Computed values

r2SCAN run on Al₁₀Si₂O₁₉ in #36 finished: formation energy relative to the convex hull = 81 meV per atom, cohesive energy per atom = 6.38 eV/atom, mass per unit volume = 3.13 g/cm³; vs experiment: Al5SiO9.5 (alloy, mullite, Pbam): density 3.1 g/cm³ (single crystal, 298 K)
r2SCAN run on In₂HgS₄ in #227 finished: quadrupole asymmetry parameter for sulfur = 0.00, S quadrupolar coupling magnitude = 7.78 MHz, highest nuclear quadrupole resonance frequency of sulfur = 3.89 MHz
PBEsol run on Sc₃Ge₄ in #63, wavelength: 633, thickness: 10 finished: redness minus yellowness (a* − b*) = 2.1
r2SCAN+rVV10 run on NaCl(100) on top of Cs₂Se₃(010) finished: work of separation = 0.244 J m-2, shortest film–substrate distance = 3.15 Å, interfacial dipole energy = 0.954 eV
r2SCAN run on La2Ni3Ga4Al in P-4m2 finished: mean net atomic charge of La from Bader analysis = 1.50 e, mean net atomic charge of Ni from Bader analysis = -0.67 e, mean net atomic charge of Ga from Bader analysis = -0.54 e, mean net atomic charge of Al from Bader analysis = 1.20 e
HSE06 run on BaSrMnWO6 in F-43m finished: electronic part of the relative permittivity (ε_el) = 4.31, refractive index = 2.08, birefringence magnitude = 0.000, sub-gap reflectivity R = 0.122, clamped-ion polarisability = 16.9 Å³ per formula unit
r2SCAN+rVV10 run on NbTa₂Te₆ in #12 finished: interband contribution to ε_2 at 0.5 eV = 39, interband contribution to ε_2 at 0.75 eV = 26, interband contribution to ε_2 at 1 eV = 15, interband contribution to ε_2 at 1.25 eV = 10, interband contribution to ε_2 at 1.5 eV = 9.9, interband contribution to ε_2 at 2 eV = 12
r2SCAN run on Y2CuGa2 in C2/m finished: unscreened free-electron (Drude) plasma energy = 2.86 eV, lowest of the three principal unscreened plasma energies = 2.13 eV, lowest plasmon energy ħω_pl = 13.60 eV, −ε_1/ε_2 at 633 nm = 0.36, total solar absorptance of an opaque surface = 46 %, visible light transmittance of a 10 nm film = 39 %